First-principles data

Task: estimate the r2SCAN+U result for low-temperature TiNaSi2O6 pyroxene (300 K).
Answer: cubic forces at classical thermal displacements percent of harmonic 14, four phonon percent of heat carrying phonons scattering 8 and tunnelling percent of conductivity 10

Task: estimate the PBEsol result for hexagonal zirconium monoxide (+3.6% [0001]/[1-100] shear strain).
Answer: lowest optical phonon at the zone centre (negative if imaginary) 188.2 cm⁻¹